Crystal & Space group & Functional & Remark & Result \\
\hline
TaNbPt$_{3}$S$_{2}$Se$_{8}$ & Cm & rev-vdW-DF2 & - & conventional cell volume (30 atoms) 631.0 Å³ \\
Sr$_{4}$Hf$_{3}$ZrO$_{12}$ & P4/m & DFT (PBEsol) & - & conventional cell volume (20 atoms) 270.3 Å³ \\
LaNi$_{2}$In & Pmma & r2SCAN meta-GGA & - & conventional cell volume 154.7 Å³; number of formula units Z 2; volume per atom 19.34 Å³ \\
KCu$_{3}$Te$_{2}$ & C2/m & r2SCANh & - & conventional cell volume (Z = 4) 567.6 Å³ \\
eulytite (Bi$_{4}$Si$_{3}$O$_{12}$) & - & revPBE+D3 & - & conventional cell volume (Z = 4) 1094 Å³ \\
Ba3Mg2Cu2As4 & P-3m1 & r2SCAN meta-GGA & - & conventional cell volume 285.2 Å³; number of atoms in the cell 11 \\
GdTi2Mn3 & P4/mmm & MACE-MPA-0 (machine-learned potential) & not the ground state & conventional cell volume (6 atoms) 96.11 Å³ \\
SrPt2Sb2 & I4/mmm & r2SCAN meta-GGA & - & conventional cell volume (10 atoms) 241.5 Å³ \\
Ba & Fm-3m & DFT (PBE) & - & conventional cell volume 255.0 Å³; number of atoms in the cell 4 \\
CoGaGe & F$\bar{4}$3m & SevenNet-l3i5 (machine-learned potential) & - & conventional cell volume (12 atoms) 182.0 Å³ \\
Cs$_{3}$Bi$_{5}$O$_{9}$ & P31m & r2SCAN+rVV10 & - & conventional cell volume 491.1 Å³; number of formula units Z 1 \\
zincblende NbN & F$\bar{4}$3m & PET-OMAD-S (machine-learned potential) & - & conventional cell volume (Z = 4) 105.1 Å³ \\
NaCo(HCO2)3 & C2, #5 & r2SCAN+U & - & conventional cell volume (56 atoms) 727.4 Å³; volume per atom 12.99 Å³ \\
CeNiAs$_{2}$ & P4/nmm & PET-OMat-S (machine-learned potential) & - & conventional cell volume (8 atoms) 151.9 Å³; volume per atom 18.99 Å³ \\
MgNiFeSnSe$_{4}$ & Cmcm & r2SCAN+rVV10 & - & conventional cell volume (160 atoms) 3456 Å³ \\
Ba$_{2}$IrO$_{5}$ & Pnma & r2SCAN meta-GGA & - & conventional cell volume 482.6 Å³; number of formula units Z 4 \\